DFT results

Formula & Symmetry & Functional & Number of electrons in occupied 5p states per Ba atom & Band center ε_5p − E$_{F}$ of occupied Ba states [eV] & Number of electrons in occupied 5d states per La atom & Band center ε_5d − E$_{F}$ of occupied La states [eV] & Number of electrons in occupied 4f states per La atom & Band center ε_4f − E$_{F}$ of occupied La states [eV] \\
\hline
Ba$_{3}$LaSn$_{2}$O$_{9}$ & No. 164 & r2SCAN & 5.9 & -10.88 & 1.4 & -2.14 & 0.3 & -1.07 \\